Simulation summary

Q: What does r²SCAN give for InZn3Ag4Ca2 in P-4m2?
A: The unscreened Drude plasma frequency ħω_p is 5.58 eV, the minimum unscreened plasma energy over polarizations is 3.65 eV, the energy of the lowest-lying plasmon is 9.99 eV, the LSPR quality factor −ε′/ε″ (λ = 633 nm) is 2.3, the solar absorptivity of the opaque material is 18 % and the T_lum (film thickness 10 nm) is 40 %.

Task: estimate the r²SCAN result for AlGa2Y2 in P4/mbm.
Answer: unscreened Drude plasma frequency ħω_p 3.59 eV, energy of the lowest-lying plasmon 14.03 eV, solar absorptivity of the opaque material 45 %, T_lum (film thickness 10 nm) 24 %, spectral extent of optical hyperbolicity 0.00 eV and mean interband ε″ (800–2500 nm) 30

Q: What does r²SCAN give for MoTa2Ti2 in C2/m?
A: The unscreened Drude plasma frequency ħω_p is 4.79 eV, the minimum unscreened plasma energy over polarizations is 3.93 eV, the energy of the lowest-lying plasmon is 14.35 eV, the LSPR quality factor −ε′/ε″ (λ = 633 nm) is 0.14, the solar absorptivity of the opaque material is 38 % and the T_lum (film thickness 10 nm) is 24 %.

Q: What does r²SCAN give for Ni2CaSb2 in I4/mmm?
A: The unscreened Drude plasma frequency ħω_p is 4.82 eV, the minimum unscreened plasma energy over polarizations is 4.40 eV, the energy of the lowest-lying plasmon is 15.00 eV, the solar absorptivity of the opaque material is 48 %, the T_lum (film thickness 10 nm) is 34 % and the spectral extent of optical hyperbolicity is 0.00 eV.

Q: What does r²SCAN give for B2 GaRu?
A: The unscreened Drude plasma frequency ħω_p is 7.60 eV, the energy of the lowest-lying plasmon is 1.95 eV, the photon-energy span of the clear window above the plasmon is 0.00 eV, the solar absorptivity of the opaque material is 35 %, the T_lum (film thickness 10 nm) is 49 % and the mean interband ε″ (800–2500 nm) is 6.9.

Q: What does r²SCAN give for ordered Sr1.5Ca0.5Mg in P4/mmm?
A: The unscreened Drude plasma frequency ħω_p is 3.66 eV, the minimum unscreened plasma energy over polarizations is 3.34 eV, the energy of the lowest-lying plasmon is 8.16 eV, the LSPR quality factor −ε′/ε″ (λ = 633 nm) is 0.89, the solar absorptivity of the opaque material is 32 % and the T_lum (film thickness 10 nm) is 51 %.

Q: What does r²SCAN give for ordered Ta1.5Nb0.5GaC in P3m1?
A: The unscreened Drude plasma frequency ħω_p is 4.84 eV, the minimum unscreened plasma energy over polarizations is 2.82 eV, the energy of the lowest-lying plasmon is 21.01 eV, the solar absorptivity of the opaque material is 46 %, the T_lum (film thickness 10 nm) is 26 % and the spectral extent of optical hyperbolicity is 0.00 eV.

Q: What does r²SCAN give for Cu2Ba3Ge4 in C2/m?
A: The unscreened Drude plasma frequency ħω_p is 2.69 eV, the minimum unscreened plasma energy over polarizations is 1.51 eV, the energy of the lowest-lying plasmon is 11.17 eV, the solar absorptivity of the opaque material is 57 %, the T_lum (film thickness 10 nm) is 42 % and the spectral extent of optical hyperbolicity is 0.00 eV.